Computed values

| Compound | Symmetry | System | Theory | Remark | Result |
|---|---|---|---|---|---|
| ordered GaAs0.75Sb0.25 | No. 121 | neutral Ga-site vacancy, 40-site supercell, all Δμ = 0 relative to the elemental phases | GGA-PBEsol | - | ΔE_f 2.66 eV |
| ordered Sn0.75Ge0.25O2 | No. 115 | +1% equibiaxial strain in (110) | r2SCAN+D3(BJ)-ATM | - | wavenumber of the lowest-lying optical phonon at the Brillouin zone centre (negative if imaginary) 55.45 cm-1; average ε_∞ 3.817; n_avg (long-wavelength limit, mean over directions) 1.954 |
| orthorhombic YF3 | - | Li_{i} migration, q=+1 | RPA+ on r2SCAN's orbitals | this method missed its lab check | E_m along [0 1 0] 1.13 eV |
| In4Sn3O12 | No. 1 | - | r²SCAN | - | dω_max/dP 5.1 cm-1/GPa; mode Grüneisen parameter of the highest-frequency phonon 1.30; lowest mode Grüneisen parameter γ_i, excluding modes below 50 cm-1 0.37; B 180 GPa |